Computed values

[r2SCAN+rVV10] Rb3Ce2TbS6 [C2/m, #12]: total magnetic moment without the Tb 4f contribution = 2 μB per formula unit, magnetic polarization J without the 4f moments of terbium = 0.067 T